Simulation summary

At the HSE06 level, a 2D sheet of ScSb3Se4Te2 (Cm) (number of layers: 1) (remark: doubtful) shows an E_vac − E_CBM of 4.6 eV. At the r²SCAN+rVV10 level, a (10-17)-oriented surface of GeAs2Se4 (R-3m) (outermost layer a half-occupied layer of GeAs2Se2, subsurface Se, from the bulk band edges) shows an E_vac − E_CBM of 4.4 eV. According to r²SCAN, a (001)-oriented surface of AgCuCdSiSe4 (I-4) (outermost layer Ag (out of AgCu), subsurface 2 Se, from the bulk band edges) has an E_vac − E_CBM of 4.2 eV. According to HSE06, a (01-1)-oriented surface of C12H12F4O8Zn (P-1) (outermost layer a half-occupied layer of H, subsurface H, from the bulk band edges) has an E_vac − E_CBM of 2.3 eV. At the r²SCAN+rVV10 level, a (100)-oriented surface of silver cyanate (P21/m) (outermost layer O, subsurface C, from the bulk band edges) shows an E_vac − E_CBM of 3.0 eV. According to HSE06@PBE, a 2D sheet of Janus SnSSe (number of layers: 1) (remark: doubtful) has an E_vac − E_CBM of 5.1 eV. According to r²SCAN, the (010) surface of BaCuO2 (Cmcm) (ending in Ba over 2 O, from the bulk band edges) has an E_vac − E_CBM of 1.6 eV. According to HSE06, a (110)-oriented surface of ordered CdTe0.75S0.25 (Pmn21) (outermost layer CdS, subsurface CdTe, from the bulk band edges) has an E_vac − E_CBM of 4.2 eV. At the HSE06 level, the (11-20) surface of BaCuBi (P-6m2) (9.3 Å film) shows an E_vac − E_CBM of 2.6 eV. At the r²SCAN+rVV10 level, a (110)-oriented surface of chalcopyrite MgGeSb2 (outermost layer Sb, subsurface MgGe, from the bulk band edges) shows an E_vac − E_CBM of 4.1 eV. At the r²SCAN+rVV10 level, a (11-20)-oriented surface of 2H-barium nickelate (P63/mmc) (8.4-Å-thick slab) shows an E_vac − E_CBM of 4.3 eV. According to HSE06, a (010)-oriented surface of La2GaN3 (C2/c) (outermost layer 2 La, subsurface 2 N, from the bulk band edges) has an E_vac − E_CBM of 0.1 eV. According to HSE12, the (010) surface of MgSnZn2O4 (Cm) (5.0 Å film) has an E_vac − E_CBM of 2.1 eV. According to HSE06, a (001)-oriented surface of Cu4TiTe4 (I-42m) (outermost layer Cu, subsurface 2 Te, from the bulk band edges) has an E_vac − E_CBM of 3.0 eV. At the HSE06 level, the (01-11) surface of Ba3SrTa2O9 (P-3m1) (ending in BaO over Ba, from the bulk band edges) shows an E_vac − E_CBM of -0.5 eV. According to r²SCAN+U, the (11-1) surface of TaVO4 (P21/c) (ending in O over TaVO2, from the bulk band edges) has an E_vac − E_CBM of 5.0 eV. At the HSE06 level, a (21-30)-oriented surface of hexagonal gallium phosphide (outermost layer GaP, subsurface GaP, from the bulk band edges) shows an E_vac − E_CBM of 3.4 eV. As measured, GaP (cubic, F-43m) has a surface electron affinity of 4 eV. According to HSE06, a (001)-oriented surface of NaNd2OsO6 (P21/c) (outermost layer a half-occupied layer of Nd, subsurface O, O, O, NaOs, O, O, O, 2 Nd and O, from the bulk band edges) (remark: 4f levels left out) has an E_vac − E_CBM of 0.9 eV. According to r²SCAN+rVV10, a (01-1)-oriented surface of ordered Sb2Se0.75S2.25 (P-1) (outermost layer 2 S, subsurface Se, from the bulk band edges) has an E_vac − E_CBM of 4.7 eV. According to TASK, a (11-20)-oriented surface of CdHg4Se2Te3 (R3m) (9.0-Å-thick slab) (remark: doubtful: the cells may differ in a second way, such as a distortion that only some of them made, so their differences needn't come from the stated change) has an E_vac − E_CBM of 3.9 eV. According to HSE06, a (210)-oriented surface of cubic magnesium peroxide (outermost layer O, subsurface Mg, from the bulk band edges) has an E_vac − E_CBM of 0.8 eV. At the HSE06 level, a (001)-oriented surface of BaMn(PO4)F2 (P21/c) (outermost layer O, subsurface O (out of BaPO), F, BaP (out of BaPO) and O, from the bulk band edges) shows an E_vac − E_CBM of 5.0 eV. According to r²SCAN, a W_Mo center (site 3 of 3) in a sheet of TaMo3ReS10 (substitution level 1/6) has an E_vac − E_CBM of 4.8 eV. At the r²SCAN level, a (10-10)-oriented surface of Cs4RbCuSb2 (R-3m) (9.1-Å-thick slab) shows an E_vac − E_CBM of 1.4 eV. According to r²SCAN, a (10-1)-oriented surface of 4M-yttrium fluoroselenide (outermost layer Se (out of YSe), subsurface F, from the bulk band edges) has an E_vac − E_CBM of 3.4 eV. At the HSE06 level, a (100)-oriented surface of BiMnSnO6 (P42nm) (outermost layer O, subsurface 2 O, BiMnSn, 2 O, O, O, 2 O, BiMnSn and 2 O, from the bulk band edges) shows an E_vac − E_CBM of 6.1 eV. At the SOGGA level, a (010)-oriented surface of ordered Cd0.5Zn0.5Te (Pmc21) (7.7-Å-thick slab) shows an E_vac − E_CBM of 3.5 eV. At the r²SCAN level, the (100) surface of LaCu7O12 (Im-3) (ending in 2 O over 2 O and 4 Cu, from the bulk band edges) shows an E_vac − E_CBM of 6.5 eV. According to r²SCAN+rVV10, a (100)-oriented surface of BaTb2S4 (Pnma) (outermost layer Ba, subsurface S, from the bulk band edges) (remark: 4f levels left out) has an E_vac − E_CBM of 2.5 eV. According to r²SCAN, a (010)-oriented surface of potassium dimolybdate (P-1) (outermost layer 2 O, subsurface K, from the bulk band edges) has an E_vac − E_CBM of 3.6 eV. According to HSE06, a (101)-oriented surface of chalcopyrite silver indium sulfide (outermost layer S, subsurface In, from the bulk band edges) has an E_vac − E_CBM of 5.0 eV. At the HSE06 level, a (201)-oriented surface of hafnium(IV) nitride (C2/m) (outermost layer N, subsurface Hf, from the bulk band edges) shows an E_vac − E_CBM of 4.2 eV.